Simulation summary

ZnBe4(CN2)5 in I-4, gap: HSE06, wavelength: 355, thickness: 500 | an independent-particle absorption spectrum (r²SCAN, shifted to HSE06's gap) | calculated height of the onset of absorption above the band gap: 0.47 eV | refractive index at 355 nm: 2.03 | birefringence at 355 nm: 0.910
CuGeSbTeSe2 in R3m | an independent-particle absorption spectrum (r²SCAN, shifted to HSE06's gap) | calculated height of the onset of absorption above the band gap: 0.16 eV | birefringence at 589 nm: 1.656 | refractive index at 589 nm: 4.85
CdAl12O19 in P63/mmc, gap: HSE06, wavelength: 589, thickness: 500 | an independent-particle absorption spectrum (r²SCAN+rVV10, shifted to HSE06's gap) | calculated height of the onset of absorption above the band gap: 0.64 eV | refractive index at 589 nm: 1.77 | birefringence at 589 nm: 0.006